{"compound": "Li11Nb12O36", "space_group": "P1", "method": "r²SCAN", "remark": "the magnetic order is undecided", "maximum local magnetic moment [Bohr magnetons]": 0.75, "magnetization [T]": 0.02, "energy of the lowest non-ferromagnetic order relative to the ferromagnetic state [meV per magnetic atom]": 0.0}
{"compound": "Nb2Mn4Ga3C3", "space_group": "C2/m", "method": "r²SCAN", "remark": "the magnetic order is undecided", "maximum local magnetic moment [Bohr magnetons]": 2.37, "magnetization [T]": 0.00, "magnitude of the spin polarization at the Fermi level [%]": 0.00, "energy of the lowest non-ferromagnetic order relative to the ferromagnetic state [meV per magnetic atom]": -3.4}
{"compound": "Ni9Cu3O", "space_group": "P-31m", "method": "r²SCAN", "maximum local magnetic moment [Bohr magnetons]": 1.02, "magnetization [T]": 0.00, "magnitude of the spin polarization at the Fermi level [%]": 0.00, "energy of the lowest non-ferromagnetic order relative to the ferromagnetic state [meV per magnetic atom]": -15}
{"compound": "Cu2SiO4", "space_group": "I-42m", "method": "r²SCAN", "maximum local magnetic moment [Bohr magnetons]": 0.68, "magnetization [T]": 0.00, "energy of the lowest non-ferromagnetic order relative to the ferromagnetic state [meV per magnetic atom]": -16}